According to r2SCAN, Cs3SrSiSe2S2I (P21/c) has a formation energy from the elements of -1.58 eV per atom.

At the optB86b-vdW level, orthorhombic ZnSiN2 (Pna21) shows a computed minimum direct band gap of 3.720 eV.

At the HSE06 level, MgBeGe2P4 (I-4) (+2% biaxial strain in the (110) plane, other dimensions held) shows a lowest optical-branch frequency at the BZ center (negative for an imaginary mode) of 130.0 cm⁻¹.

At the r2SCAN level, LaCe2CuN4 (Cmcm) shows an electric field gradient (EFG) Vzz at copper nuclei of 3.28 ×10²¹ V/m², a ηQ(Cu) of 0.91, a magnitude of e²qQ/h at the Cu site of 17.4 MHz and a maximum copper nuclear quadrupole resonance (NQR) frequency of 9.83 MHz.

According to r²SCAN+rVV10, C16H10N4 (P-1) has an elastic constant C24 of -6.2 GPa, an elastic constant C25 of -3.5 GPa, an elastic constant C26 of 2.9 GPa, an elastic constant C34 of -10.6 GPa, an elastic constant C35 of -2.8 GPa and an elastic constant C36 of 6.7 GPa.

At the r²SCAN with spin–orbit coupling level, electron transport in anti-Ruddlesden-Popper Sr4P2O shows a maximum PF/τ at 300 K of 2.7 ×10¹⁰ W/(m K² s), a maximum PF/τ at 600 K of 7.3 ×10¹⁰ W/(m K² s) and a maximum PF/τ at 900 K of 13 ×10¹⁰ W/(m K² s).

According to PBEsol, Mn3Co4Sn intermetallic (P4/mmm) has an atomic volume of 12.0 Å3/atom.

At the r2SCAN level, Fe2Ru3Ga (P-3m1) shows a formation energy from the elements of -0.14 eV per atom.

At the r²SCAN+U level, the bismuth cobalt oxide Bi4Co6O19 (R3) shows a maximum ρλ over the transport axes of 148 ×10⁻¹⁶ Ω m² and a current spin polarization of -99 %.

According to r²SCAN+rVV10, ScP2S6 (R3) has a Fermi-level DOS projected onto Sc 3d orbitals (per eV per Sc atom) of 0.096, a Fermi-level DOS projected onto P 3p orbitals (per eV per P atom) of 0.099 and a Fermi-level DOS projected onto S 3p orbitals (per eV per S atom) of 0.70.

At the r²SCAN+rVV10 level, HgCdAsBr (P2/m) shows an atomic volume of 29.3 Å3/atom.

At the r2SCAN level, the yttrium magnesium oxide YMg2O3 (Immm) shows a bulk modulus B of 142 GPa.

At the r²SCAN with HSE06's shift level, amorphous Sb41Te32Se27 (remark: a learned potential made the glass; this method failed a lab check: Tauc gap, between like materials) shows a computed Tauc gap of 0.915 eV.

According to r2SCAN, BaMg5Sn2 (Immm) has an elastic constant C11 of 79.9 GPa, an elastic constant C12 of 15.8 GPa, an elastic constant C13 of 20.2 GPa, an elastic constant C22 of 85.5 GPa, an elastic constant C23 of 15.7 GPa and an elastic constant C33 of 87.4 GPa.

According to r2SCAN, the copper gold gallium selenide CuAuGa2Se4 (I-42m) has a reflectance at 450 nm of 28 %, a reflectance at 550 nm of 26 %, a reflectance at 633 nm of 28 % and a reflectance at 650 nm of 28 %.

At the r2SCAN level, the neodymium ruthenium silicide NdRu2Si2 (I4/mmm) shows a density of states at the Fermi level of 0.41 per eV per atom.

At the HSE06 level, oxygen-site sulfur adjacent to an oxygen self-interstitial in baddeleyite-type hafnium(IV) oxide (remark: S_O–O_i(0) has rearranged away from the named sites) shows a metastable (0/1+) donor level above the valence band of 2.33 eV, a metastable donor ionization energy (0/1+) of 3.36 eV, a metastable acceptor ionization energy (1-/0) of 3.73 eV and a metastable (1-/0) acceptor level below the conduction band of 1.96 eV.

At the HSE06 level, aluminum-site carbon adjacent to aluminum-site lanthanum in alpha-aluminum(III) oxide (remark: C_Al–La_Al(-3) has rearranged away from the named sites; the host may rearrange around C_Al(-3)) shows a complex binding energy (C_Al[3-] + La_Al[0] -> (C_Al–La_Al)[3-], energy released on pairing) of 0.92 eV.

According to r2SCAN, K2BiSi3O9 (R3) has a shortest Si–O bond length of 1.59 angstrom, a shortest Bi–O bond length of 2.11 angstrom and a shortest K–O bond length of 2.61 angstrom.

According to r2SCAN, the strontium indium aluminum silicide Sr3InAlSi2 (Imm2) has a volume-normalised absorption cross-section of a small spherical particle in water over 400–700 nm of 12 μm²/μm³ and a volume-normalised absorption cross-section of a small spherical particle in water over 700–1350 nm of 4.7 μm²/μm³.

According to r²SCAN+U, CoFeRhO4 (P4122) has a valence band effective density of states Nv at 300 K of 6.6e+19 cm^-3, a splitting between the top valence band and the next same-spin band of 0.04 eV and an absolute VBM↑–VBM↓ separation of 0.30 eV.

At the r2SCAN level, a neutral Ge vacancy (4-fold site) in Nb4Pt5Ge5 (P1) (28-atom cell) shows a mean radial shift ⟨Δr⟩ of the defect's first neighbours (negative if inward) of -0.015 angstrom and a maximum atomic displacement in the host lattice of 0.089 angstrom.

According to r2SCAN, the yttrium aluminum sulfide YAlS3 (R-3) has an avg. Bader vol. (Y) of 14.5 Å^3, an avg. Bader vol. (Al) of 4.9 Å^3 and an avg. Bader vol. (S) of 28.7 Å^3.

According to PBEsol, Cs3LaY2S6 (Cm) has a lowest optical-branch frequency at the BZ center (negative for an imaginary mode) of 56.54 cm⁻¹, a mean electronic dielectric constant ε∞ of 5.136 and a directionally averaged long-wavelength refractive index of 2.266.